{"formula": "Ge2Ru3O10", "sg": "Cmmm", "xc": "DFT-r2SCAN", "net magnetic moment [μB/formula unit]": 0.02}
{"formula": "cubic SrIr2", "sg": "Fd-3m, #227", "xc": "DFT-r2SCAN", "net moment per formula unit [μB]": 0.5}
{"formula": "trigonal Sc3PdCu8", "sg": "P3m1, #156", "xc": "DFT-r2SCAN", "net magnetisation [μB per formula unit]": 0.00}
{"formula": "monoclinic NaOsH2Br8", "sg": "C2/m, #12", "xc": "r²SCAN+rVV10", "magnetic moment per formula unit [μB]": 0.00}
{"formula": "orthorhombic CoPdNi4", "sg": "Cmmm, #65", "xc": "DFT-r2SCAN", "remark": "doubtful: the cell isn't fully relaxed; another spin order may be lower", "magnetic moment [μB/formula unit]": 5.39}
{"formula": "orthorhombic CoAgCu3", "sg": "Imm2, #44", "xc": "DFT-PBE", "remark": "another spin order may be lower", "net magnetic moment [μB/formula unit]": 1.64}
{"formula": "RbAg2VO4", "sg": "I-42m", "xc": "r²SCAN+rVV10", "magnetic moment per formula unit [μB]": 0.00}
{"formula": "monoclinic Cs3ErTe3", "sg": "C2/m, #12", "xc": "DFT-HSE06", "remark": "4f moments left out", "total spin moment [μB per formula unit]": 0.00}
{"formula": "quaternary Heusler CrFeCoGe", "xc": "OFR2", "remark": "another spin order may be lower", "total magnetic moment [μB per formula unit]": 3.00}
{"formula": "NaTl3F4", "sg": "R-3m", "xc": "DFT-PBE", "total spin moment per formula unit [μB]": 0.00}
{"formula": "orthorhombic Ba2LaCu3O7", "xc": "DFT-r2SCAN", "magnetic moment [μB per formula unit]": 0.00}
{"formula": "cubic Ni3PtN", "sg": "Pm-3m, #221", "xc": "DFT-r2SCAN", "remark": "the magnetic order is undecided", "magnetic moment [μB/formula unit]": 1.57}
{"formula": "hexagonal TmNiIn", "sg": "P-62m, #189", "xc": "DFT-r2SCAN", "remark": "4f moments left out", "net magnetisation [μB per formula unit]": 0.00}
{"formula": "orthorhombic Be3WN4", "sg": "Pmn21, #31", "xc": "DFT-r2SCAN", "net magnetic moment per f.u. [Bohr magnetons]": 0.00}
{"formula": "orthorhombic Cr5Pb", "sg": "Cmmm, #65", "xc": "PBEsol+SOC", "remark": "doubtful; another spin order may be lower", "magnetic moment [μB/formula unit]": 2.07}
{"formula": "NaErCl4", "sg": "P2/c", "xc": "DFT-HSE06", "remark": "other calculations of this phase find no net moment", "total magnetic moment [μB/formula unit]": 3.0}